Calculated properties

With r2SCAN+rVV10, we obtain for the scandium niobate (010)/rhombohedral alumina (01-12) interface a work of separation (WoS) of 2.40 J/m^2, a minimum distance across the interface d_min of 1.88 Å and an interface dipole barrier of -0.904 eV.
With r2SCAN+rVV10, we obtain for NiAl(110) on TaN(11−20) (ε-TaN structure) an interfacial cleavage energy of 1.98 J/m^2, a work of adhesion (capped at twice the metal surface energy) of 1.98 J/m^2, a contact angle (CA) of 90.4 deg and a vertical distance across the interface of 1.74 Å.
With r2SCAN+rVV10, we obtain for the cobalt(II) oxide (100)/InGaAs2 (001) [zincblende (100)] interface a work of separation (WoS) of 1.03 J/m^2, a minimum distance across the interface d_min of 1.95 Å and an interface dipole barrier of -0.97 eV.
With r2SCAN+rVV10, we obtain for an antimony (0001) coating on anti-CdI2-type tantalum hemicarbide (01−12) an interfacial cleavage energy of 1.40 J/m^2, a contact angle (CA) of 0 deg and a vertical distance across the interface of 2.35 Å.
Calculations on Fm-3m Al(100) on Fm-3m TaN(100), fit 2 with r2SCAN+rVV10 yield a work of separation (WoS) of 1.91 J/m^2, a minimum distance across the interface d_min of 1.98 Å and a work function of Al minus that of TaN of 1.15 eV.
With r2SCAN+rVV10, we obtain for Be(0001) on LiF(110) (rock salt structure) (remark: this method failed a lab check: a work of adhesion's change between two substrates) an interfacial cleavage energy of 0.480 J/m^2, a work of adhesion (capped at twice the metal surface energy) of 0.482 J/m^2 and a contact angle (CA) of 139 deg.
With r2SCAN+rVV10, we obtain for the Ba2ZnSb2 (110)/silver gallium selenide (101) interface a work of separation (WoS) of 0.93 J/m^2, a minimum distance across the interface d_min of 2.66 Å and an interface dipole barrier of -2.26 eV.
With r2SCAN+rVV10, we obtain for the YNi2 (100)/dicalcium stannide (001) interface (remark: this method failed a lab check: work of separation) a work of separation (WoS) of 1.92 J/m^2.
With r2SCAN+rVV10, we obtain for the erbium arsenide (100)/tetragonal hafnium oxide (001) interface (remark: this method failed a lab check: work of separation) a work of separation (WoS) of 0.89 J/m^2.
Calculations on the La3TaO7 (001)/aluminum phosphide (110) interface with r2SCAN+rVV10 yield a work of separation (WoS) of 1.85 J/m^2, a minimum distance across the interface d_min of 1.80 Å and an interface dipole barrier of -2.37 eV.
With r2SCAN+rVV10, we obtain for Pnnm CrB4(001) on Pnma IrSi(011) a work of separation (WoS) of 3.33 J/m^2, a minimum distance across the interface d_min of 1.95 Å and a work function of CrB4 minus that of IrSi of -0.131 eV.
With r2SCAN+rVV10, we obtain for the strontium (0001)/TiIr3 (110) interface a work of separation (WoS) of 2.89 J/m^2, a minimum distance across the interface d_min of 2.89 Å and a work function of Sr minus that of TiIr3 of -2.06 eV.
Calculations on the gold (110)/indium oxide (110) interface with r2SCAN+rVV10 (remark: this method failed a lab check: work of separation) yield a work of separation (WoS) of 1.27 J/m^2.
Calculations on the calcium fluoride (111)/tin dioxide (100) interface with r2SCAN+rVV10 yield a work of separation (WoS) of 1.15 J/m^2, a minimum distance across the interface d_min of 2.05 Å and an interface dipole barrier of -1.22 eV.
With r2SCAN+rVV10, we obtain for the molybdenum phosphide (0001)/silver (111) interface, fit 3 a work of separation (WoS) of 2.96 J/m^2, a minimum distance across the interface d_min of 2.66 Å and a work function of MoP minus that of Ag of -0.252 eV.
With r2SCAN+rVV10, we obtain for the AlTi4N3 (0001)/terbium arsenide (100) interface a work of separation (WoS) of 2.58 J/m^2, a minimum distance across the interface d_min of 2.58 Å and a work function of AlTi4N3 minus that of TbAs of 0.901 eV.